Computed values

According to r2SCAN+rVV10, triclinic C14H14B2N2O12Pt (space group P-1) has a nearest-neighbour bond length d(H–O) of 0.97 angstrom, a nearest-neighbour bond length d(N–H) of 1.04 angstrom, a nearest-neighbour bond length d(H–C) of 1.08 angstrom, a nearest-neighbour bond length d(C–O) of 1.23 angstrom, a nearest-neighbour bond length d(B–O) of 1.35 angstrom and a C–C nearest-neighbor distance of 1.38 angstrom. According to r²SCAN, monoclinic Ca2PtRhO6 (space group C2/m) has a Ca a-axis RMS displacement at 298 K of 0.075 angstrom, a √⟨u_b²⟩ of Ca at 298 K of 0.068 angstrom, a root-mean-square displacement of calcium along the c axis at 298 K of 0.078 angstrom, a Pt a-axis RMS displacement at 298 K of 0.052 angstrom, a √⟨u_b²⟩ of Pt at 298 K of 0.046 angstrom and a root-mean-square displacement of platinum along the c axis at 298 K of 0.050 angstrom. According to r²SCAN, tetragonal MoPt3Cu2 (space group P4/mmm) (-1% isotropic strain within the (001) plane) (remark: doubtful) has a near-Fermi-level density of states (DOS, window half-width ≈ 0.2 eV) of 0.542 states/eV per atom. At the r²SCAN level, YPt2CuSi2 (space group P-3m1) shows an electronic DOS at the Fermi energy of 0.46 per eV per atom.